Simulation summary

## monoclinic Ba2CaB2O6 in C2/m
r2SCAN meta-GGA results
field gradient Vzz (Ba): 13.3 ×10²¹ V/m²
field gradient's asymmetry (Ba): 0.10
quadrupole coupling size (Ba): 76.1 MHz
highest NQR line (Ba): 38.1 MHz
field gradient Vzz (Ca): -1.72 ×10²¹ V/m²
field gradient's asymmetry (Ca): 0.13

## trigonal Zr2NH2 in P-3m1
r2SCAN meta-GGA results
field gradient Vzz (Zr): 0.72 ×10²¹ V/m²
field gradient's asymmetry (Zr): 0.00
quadrupole coupling size (Zr): 3.07 MHz
highest NQR line (Zr): 0.922 MHz
field gradient Vzz (N): -0.35 ×10²¹ V/m²
field gradient's asymmetry (N): 0.00

## C12H12DyNaO12 in C2221
r²SCAN+rVV10 results
field gradient Vzz (Na): -0.65 ×10²¹ V/m²
field gradient's asymmetry (Na): 0.26
quadrupole coupling size (Na): 1.64 MHz
highest NQR line (Na): 0.831 MHz

## SmPtSn in Pnma
r2SCAN meta-GGA results
field gradient Vzz (Sn): 10.1 ×10²¹ V/m²
field gradient's asymmetry (Sn): 0.08

## hexagonal Al3Pd2Gd in P6/mmm
r2SCAN meta-GGA results
field gradient Vzz (Gd): 12.5 ×10²¹ V/m²
field gradient's asymmetry (Gd): 0.01
quadrupole coupling size (Gd): 383 MHz
highest NQR line (Gd): 192 MHz
field gradient Vzz (Pd): -1.28 ×10²¹ V/m²
field gradient's asymmetry (Pd): 0.11

## hexagonal Nb4FeS8 in P63/mmc
r2SCAN meta-GGA results
field gradient Vzz (Fe): -6.63 ×10²¹ V/m²
field gradient's asymmetry (Fe): 0.05

## tetragonal Sn5Y8Sb in I-4
r2SCAN meta-GGA results
field gradient Vzz (Sb): 9.48 ×10²¹ V/m²
field gradient's asymmetry (Sb): 0.00
quadrupole coupling size (Sb): 125 MHz
highest NQR line (Sb): 37.4 MHz

## hexagonal Ir2RhMg3Y3 in P-62m
r2SCAN meta-GGA results
field gradient Vzz (Rh): -0.45 ×10²¹ V/m²
field gradient's asymmetry (Rh): 0.00

## tetragonal CuIr4Rh5 in P4/mmm
r2SCAN meta-GGA results
field gradient Vzz (Cu): 0.68 ×10²¹ V/m²
field gradient's asymmetry (Cu): 0.00
quadrupole coupling size (Cu): 3.63 MHz
highest NQR line (Cu): 1.81 MHz

## orthorhombic CuCsO in Cmcm
r²SCAN+rVV10 results
field gradient Vzz (Cs): -11.8 ×10²¹ V/m²
field gradient's asymmetry (Cs): 0.04
quadrupole coupling size (Cs): 0.982 MHz
highest NQR line (Cs): 0.210 MHz
field gradient Vzz (Cu): -9.19 ×10²¹ V/m²
field gradient's asymmetry (Cu): 0.12

## tetragonal Ir5Ti4Zr in P4/mmm
r2SCAN meta-GGA results
field gradient Vzz (Zr): -7.10 ×10²¹ V/m²
field gradient's asymmetry (Zr): 0.00
quadrupole coupling size (Zr): 30.2 MHz
highest NQR line (Zr): 9.06 MHz

## orthorhombic MgLiAsO4 in Pnma
r2SCAN meta-GGA results
field gradient Vzz (Li): -0.094 ×10²¹ V/m²
field gradient's asymmetry (Li): 0.96
quadrupole coupling size (Li): 0.091 MHz
highest NQR line (Li): 0.052 MHz
field gradient Vzz (Mg): 0.97 ×10²¹ V/m²
field gradient's asymmetry (Mg): 0.10